| Crystal | Space group | Functional | Isochoric specific heat at 298 K [J/(g K)] |
|---|---|---|---|
| AgGe2AsSe6 | C2/c | r²SCAN+rVV10 | 0.296 |
| monoclinic ScVSbO$_{6}$ | C2/c, No. 15 | r²SCAN+U | 0.524 |